Simulation summary

compound; symmetry; case; expt.; theory; E_form [eV per atom]
Mn2Ni3RuGa2; R3m; -; -; r2SCAN; -0.36
Rb2AgPdCl5; P4/mmm; -; -; r2SCAN; -1.40
CsLiWBr6; Pmmm; -; -; r2SCAN+rVV10; -1.02
CoF3; C2; -; CoF3 (R-3c): formation enthalpy -187 kcal/mol (single crystal, 298 K); r2SCAN; -2.12
SrFeH8; I4mm; -; -; r2SCAN; -0.21
Ca2Ir2PtSi5; Ibam; no spin; -; r2SCAN; -0.83
PbInCl3; R3c; -; -; r2SCAN+rVV10; -1.23
TaMo2; P-3m1; -; -; PBE; -0.11